Q: What does r2SCAN give for Sn₃Rh₂Ba [Cmcm, No. 63]?
A: The absorptive part ε_2 of the interband dielectric function averaged from 800 to 2500 nm is 32.

Task: estimate the r2SCAN result for BaMgPdSn2 [P4/nmm].
Answer: absorptive part ε_2 of the interband dielectric function averaged from 800 to 2500 nm 27

Task: estimate the r2SCAN result for IrRh₄Mg [C2/m, No. 12].
Answer: absorptive part ε_2 of the interband dielectric function averaged from 800 to 2500 nm 93

Q: What does r2SCAN give for PtCoGe₂ [Pmc2₁, No. 26]?
A: The absorptive part ε_2 of the interband dielectric function averaged from 800 to 2500 nm is 15.

Task: estimate the r2SCAN result for Er2Ni3Si5 [Ibam].
Answer: absorptive part ε_2 of the interband dielectric function averaged from 800 to 2500 nm 36

Task: estimate the r2SCAN result for MnVSi₄ [C2/m, No. 12].
Answer: absorptive part ε_2 of the interband dielectric function averaged from 800 to 2500 nm 14

Task: estimate the r2SCAN result for Y₄C₅ [Pbam, No. 55].
Answer: absorptive part ε_2 of the interband dielectric function averaged from 800 to 2500 nm 11

Task: estimate the r2SCAN result for Ti₄LaN₆ [Cmcm, No. 63].
Answer: absorptive part ε_2 of the interband dielectric function averaged from 800 to 2500 nm 8.4